1. NaSc₂BiO₆ in R3, No. 146: DFT (r2SCAN) minimum optical phonon frequency ω$_{min}$ at the Γ point (imaginary modes negative) 148.7 cm⁻¹, average high-frequency dielectric constant 4.460, zero-frequency electronic refractive index (directional average) 2.112, optical anisotropy Δn (n$_e$ − n$_o$) -0.082
2. HfS$_2$ in R$\bar{3}$m, at 600 K: r2SCAN+rVV10 κ$_{ph}$ ∥ a 8.2 W/m-K, b-axis lattice thermal conductivity 8.2 W/m-K, κ$_{lat}$ (c axis) 1.0 W/m-K
3. Ca$_5$ScMg$_6$ in Immm: DFT (r2SCAN) real part of the relative permittivity at 633 nm -7.2, Im(ε) at 633 nm 10
4. CaLa$_4$Ag$_5$ in P4/mmm: DFT (r2SCAN) mean Bader charge on calcium atoms 1.34 e, mean Bader charge on lanthanum atoms 1.32 e, mean Bader charge on silver atoms -1.32 e
5. rutile (TiO$_2$), Pt replacing Ti, in the growth that favours it most: r2SCAN with HSE06 band edges charge-state +1 formation energy (E$_F$ at the VB maximum) -0.32 eV, charge-state 0 formation energy (E$_F$ at the VB maximum) 0.47 eV, charge-state -1 formation energy (E$_F$ at the VB maximum) 3.17 eV, charge-state -2 formation energy (E$_F$ at the VB maximum) 6.04 eV
6. Ac$_2$MgGeO$_6$(10$\bar{1}$4) surface in R$\bar{3}$: DFT (r2SCAN) surface energy per unit area 1.35 J/m²
7. orthorhombic CdP$_2$(1 0 0) surface: r2SCAN+rVV10 surface ionization potential (IP) 4.83 eV
8. K$_2$HSeI in P2$_1$/m: DFT (r2SCAN) (remark: without LO-TO splitting) highest phonon wavenumber at q = 0 (without LO–TO splitting) 2363 cm⁻¹
9. CrVO4-type VPO$_4$ in Cmcm, at 600 K: r2SCAN+U lattice thermal conductivity κ$_L$ of an individual 100 nm crystallite along the a axis 9.2 W/m-K, b-axis lattice thermal conductivity of a single 100 nm grain 6.3 W/m-K, intragrain lattice thermal conductivity along c for a grain size of 100 nm 6.5 W/m-K
10. Ta4MoC4 in I4/m, compare: mixture: DFT (LDA) V$_0$ (LDA) 11.50 Å3/atom, energy of formation ΔE$_f$ (DFT-LDA) -0.637 eV/atom
11. CsGdZnS$_3$ in Cmcm: r2SCAN+rVV10 mean Bader charge on cesium atoms 0.83 e, mean Bader charge on gadolinium atoms 1.93 e, mean Bader charge on zinc atoms 0.86 e, mean Bader charge on sulfur atoms -1.20 e
12. Tb2SiCl2 in P-3m1, interstitial Cl: r2SCAN+rVV10 with HSE06 band edges (remark: 4f levels left out) acceptor ionization energy (0/-1) 0.03 eV, (0/-1) charge transition level below the CBM 0.16 eV
13. AgRu(SO$_4$)$_2$ in C2/m: DFT (r2SCAN) elastic stiffness C46 6.8 GPa
14. Sc$_2$MgSi$_2$(1 1 0) surface in P4/mbm, 2 Mg termination above Sc and, on the other side, Sc termination above Si: DFT (r2SCAN) mean surface energy γ 1.60 J/m², average of the principal surface stresses (mean of both faces, tension positive) 1.1 N/m
15. La$_8$AgIn$_2$ in Immm: DFT (r2SCAN) average Bader volume of La 30.5 Å³, average Bader volume of Ag 35.9 Å³, average Bader volume of In 38.1 Å³
16. Ba$_2$MgPd$_2$Al in Ibam: r2SCAN+rVV10 Mg quadrupolar coupling magnitude 1.77 MHz, highest nuclear quadrupole resonance frequency of magnesium 0.530 MHz, principal EFG component V$_{zz}$ at the Pd site 3.34 ×10²¹ V/m², quadrupole asymmetry parameter for palladium 0.63, Pd quadrupolar coupling magnitude 53.4 MHz, highest nuclear quadrupole resonance frequency of palladium 15.0 MHz
17. BaAg$_2$OsBr$_8$ in P$\bar{1}$: r2SCAN+rVV10 energy above the hull (EAH) 50 meV atom⁻¹, E$_{coh}$ 3.24 eV/atom, ρ$_{calc}$ 5.70 g/cm^3, ΔH$_f$ (incl. SOC) -0.828 eV/atom
18. ScZrRuCo in P4mm, +1.2% biaxial strain in the (100) plane: PET-OMat-S (machine-learned potential) minimum optical phonon frequency ω$_{min}$ at the Γ point (imaginary modes negative) 116.8 cm⁻¹
19. Ba$_2$PtBi$_3$ in Fmmm: r2SCAN+rVV10 maximum ρλ over the transport axes 97.5 ×10⁻¹⁶ Ω m²
20. CuAu-ordered InGaP$_2$, P on the In site: DD-RSH-CAM ZPL position for hole capture by a center of charge +1 1.07 eV, reorganisation energy λ for hole capture by a centre of charge +1 0.32 eV, avg. phonon energy (h⁺ capture at q = +1) 33 meV, lower bound on the Huang–Rhys factor S for hole capture in charge state +1 9.7, classical activation energy for non-radiative capture of a hole by the defect with charge +1 0.45 eV, emission peak energy for radiative hole capture in charge state +1 0.75 eV
21. Y$_4$TlIn$_3$ in P4/mmm: DFT (r2SCAN) spectral extent of optical hyperbolicity 0.00 eV, mean imaginary part of the interband dielectric function from 800 to 2500 nm 33
22. Mg2Y3Sc in P4/mmm, (101) surface, 13.9 Å film: v2-sregTM density of states within about 0.2 eV of the Fermi energy 1.545 states/eV per atom
23. La$_2$Si$_2$O$_7$ in P2$_1$/c: DFT (r2SCAN) bulk elastic modulus 117 GPa
24. LaAgO$_3$ in R$\bar{3}$c: DFT (r2SCAN) ρ$_{calc}$ 7.26 g/cm^3